r2SCAN gives a (111) slab of PrNi4Cd (space group F-43m) (terminated by Ni over Pr) a work function of 3.4 eV. HSE06 predicts that a (100) slab of CaCo2BP (space group I4mm) (d_slab = 7.2 Å) has a work function of 4.1 eV.